With HSEsol, we obtain for Al2AsP in No. 26 a unit cell volume of 170.9 Å³ and a number of formula units Z of 2. Calculations on Ag3AuZn in No. 8 with GGA-PBEsol yield a volume of the unit cell (Z = 6) of 485.6 Å³.